First-principles data

We ran GGA-PBEsol on SnGeSSe (space group No. 160) (ε_biax = +1.5% in the (0001) plane) and found that its half-trace of the in-plane stress tensor (compression negative) is 1.302 GPa.

When NiCu (space group No. 141) (ε_biax = +2.25% in the (001) plane) is calculated with GGA-PBE (remark: doubtful), the half-trace of the in-plane stress tensor (compression negative) is 2.758 GPa.